DFT results

formula  symmetry  theory  result
WMo2O6  P42/mnm  r2SCAN+U  mean Bader charge on tungsten atoms 3.21 e; mean Bader charge on molybdenum atoms 2.05 e; mean Bader charge on oxygen atoms -1.22 e
Ca1 La1 P1 S1  R3m  r2SCAN+rVV10  mean Bader charge on calcium atoms 1.49 e; mean Bader charge on lanthanum atoms 1.77 e; mean Bader charge on phosphorus atoms -1.80 e; mean Bader charge on sulfur atoms -1.45 e
Au1 Bi1 Cu4  F-43m  r²SCAN  mean Bader charge on copper atoms 0.00 e; mean Bader charge on gold atoms -0.45 e; mean Bader charge on bismuth atoms 0.47 e
Cl8 Na2 Sn1 U1  P2/m  r2SCAN+U  mean Bader charge on sodium atoms 0.89 e; mean Bader charge on uranium atoms 2.45 e; mean Bader charge on tin atoms 1.38 e; mean Bader charge on chlorine atoms -0.70 e
Ga7 La1 Pd5  Imm2  r²SCAN  mean Bader charge on lanthanum atoms 1.54 e; mean Bader charge on palladium atoms -0.64 e; mean Bader charge on gallium atoms 0.23 e
Ir1 Ni2 Te6  C2/m  r2SCAN+rVV10  mean Bader charge on nickel atoms 0.07 e; mean Bader charge on iridium atoms -0.40 e; mean Bader charge on tellurium atoms 0.04 e
Au4 Bi1 Ga3 La2  P-4m2  r²SCAN  mean Bader charge on lanthanum atoms 1.66 e; mean Bader charge on gold atoms -1.05 e; mean Bader charge on gallium atoms 0.28 e; mean Bader charge on bismuth atoms 0.06 e
Ca1 Ga1 Pt2 Zn1  I-4m2  r²SCAN  mean Bader charge on calcium atoms 1.47 e; mean Bader charge on platinum atoms -1.26 e; mean Bader charge on zinc atoms 0.46 e; mean Bader charge on gallium atoms 0.59 e
F5 K3 Np1 O2  I41/a  r2SCAN+U  mean Bader charge on potassium atoms 0.90 e; mean Bader charge on neptunium atoms 3.04 e; mean Bader charge on oxygen atoms -0.92 e; mean Bader charge on fluorine atoms -0.78 e
Ti2Pd3Au3  R32  r²SCAN  mean Bader charge on titanium atoms 1.59 e; mean Bader charge on palladium atoms -0.43 e; mean Bader charge on gold atoms -0.63 e
N1 Sb2 Zr6  C2/m  r²SCAN  mean Bader charge on zirconium atoms 0.93 e; mean Bader charge on antimony atoms -1.83 e; mean Bader charge on nitrogen atoms -1.94 e
Pt2O2F3  C2/c  r²SCAN  mean Bader charge on platinum atoms 1.66 e; mean Bader charge on oxygen atoms -0.79 e; mean Bader charge on fluorine atoms -0.58 e
ordered Hf0.2Ti0.8Ir  P4/mmm  r²SCAN  mean Bader charge on hafnium atoms 1.60 e; mean Bader charge on titanium atoms 1.56 e; mean Bader charge on iridium atoms -1.57 e
B1 Sb6 Ti10  P-31m  r²SCAN  mean Bader charge on titanium atoms 1.12 e; mean Bader charge on boron atoms -1.90 e; mean Bader charge on antimony atoms -1.56 e
Zr2Pd8Si  Immm  r²SCAN  mean Bader charge on zirconium atoms 1.80 e; mean Bader charge on palladium atoms -0.59 e; mean Bader charge on silicon atoms 1.16 e
Gd1 Pt2 Sn1  P63/mmc  r²SCAN  mean Bader charge on gadolinium atoms 1.71 e; mean Bader charge on platinum atoms -1.16 e; mean Bader charge on tin atoms 0.62 e